crystal	symmetry	theory	remark	result
triclinic H48Mn8Na7PdSr8	P1	HSE06 hybrid DFT	-	unit cell volume 821.5 Å³; number of formula units Z 1
rhombohedral Cd3SeTe4Zn2	R3m	Stillinger-Weber (force field)	-	unit cell volume (hexagonal axes) 910.9 Å³; number of atoms in the cell 30
hexagonal Ir2Nb	P6/mmm	HSE06 hybrid DFT	-	unit cell volume (3 atoms) 46.14 Å³; volume per atom 15.38 Å³
cubic AgGa	Pm-3m	DFT (PBEsol)	-	unit cell volume 33.81 Å³; number of atoms in the cell 2
Ta2SiC	R-3m	r2SCAN+D3(BJ)	-	unit cell volume (hexagonal axes, Z = 3) 165.7 Å³
Mo3Ti	Pm-3n	DFT (PBE)	-	unit cell volume (Z = 2) 128.2 Å³
tetragonal CdF4Sr	P4/mmm	r2SCAN meta-GGA	-	unit cell volume (6 atoms) 87.24 Å³
Ni2Al	P-62m	N12	-	unit cell volume (9 atoms) 101.8 Å³
SrSnO2	P4mm	PBEsol+D3(BJ)	doubtful: it relaxed to a cell whose proportions differ from the given one's by over 8%	unit cell volume 62.57 Å³; number of formula units Z 1
ZrPd	Cmcm	B3LYP	-	unit cell volume (8 atoms) 156.9 Å³
YSeH	P-6m2	MACE-MPA-0+D3(BJ) (machine-learned potential)	-	unit cell volume 49.14 Å³; number of atoms in the cell 3
hexagonal Bi2FeZr6	P-62m	r2SCAN+rVV10	-	unit cell volume 197.4 Å³; number of atoms in the cell 9
trigonal SSe6TeZr4	P3m1	GFN1-xTB (tight binding)	doubtful: it relaxed to a cell whose proportions differ from the given one's by over 8%	unit cell volume 292.3 Å³; number of formula units Z 1; volume per atom 24.36 Å³
orthorhombic As4In5P	Imm2	r2SCAN meta-GGA	-	unit cell volume 558.5 Å³; number of atoms in the cell 20
LaScF6	Fm-3m	SevenNet-l3i5 (machine-learned potential)	-	unit cell volume 664.7 Å³; number of formula units Z 4; volume per atom 20.77 Å³
SnGe2O6	P42/mnm	r2SCAN meta-GGA	-	unit cell volume 183.6 Å³; number of atoms in the cell 18
hexagonal B4ScV	P6/mmm	PET-OMAD-S (machine-learned potential)	-	unit cell volume 51.77 Å³; number of atoms in the cell 6
monoclinic AlNa2ScTe4	P2/m	DFT (PBEsol)	-	unit cell volume (Z = 1) 219.9 Å³
tetragonal Fe5Pt3	I4/mmm	DFT (PBEsol)	-	unit cell volume (16 atoms) 207.5 Å³; volume per atom 12.97 Å³
orthorhombic AsCrS	Pmn21	r2SCAN meta-GGA	-	unit cell volume (Z = 2) 107.4 Å³; volume per atom 17.90 Å³
tetragonal Ge2NbSb2Zr	P4mm	HSE06 hybrid DFT	-	unit cell volume (Z = 1) 118.8 Å³; volume per atom 19.79 Å³
trigonal CdPbTe2	P3m1	DFT (PBE)	-	unit cell volume 166.3 Å³; number of formula units Z 1; volume per atom 41.58 Å³
hexagonal IrSb	P63/mmc	PET-OMAD-S (machine-learned potential)	-	unit cell volume (Z = 2) 77.25 Å³
orthorhombic Ga7Hg4InO16	Pmc21	r2SCAN+rVV10	-	unit cell volume 674.2 Å³; number of formula units Z 2
trigonal CsF6GaHg	P312	r2SCAN meta-GGA	-	unit cell volume (9 atoms) 178.9 Å³
trigonal Li2Na2SSe3	P3m1	PET-OMat-S (machine-learned potential)	-	unit cell volume 178.2 Å³; number of atoms in the cell 8
trigonal CdHgSeTe	P3m1	DFT (PBEsol)	-	unit cell volume 126.3 Å³; number of formula units Z 1; volume per atom 31.58 Å³
rhombohedral Al2AsSb	R3m	DFT (PBEsol)	-	unit cell volume (hexagonal axes, 12 atoms) 312.5 Å³
trigonal In7Sr2	P-3m1	r2SCAN meta-GGA	-	unit cell volume 255.2 Å³; number of formula units Z 1
hexagonal MoTe4W	P-6m2	rVV10	-	unit cell volume (6 atoms) 159.6 Å³
tetragonal HfO6ReSr2	I4/m	r2SCAN meta-GGA	-	unit cell volume 262.8 Å³; number of formula units Z 2; volume per atom 13.14 Å³
α-Ti	P63/mmc	optB88-vdW	-	unit cell volume (2 atoms) 34.03 Å³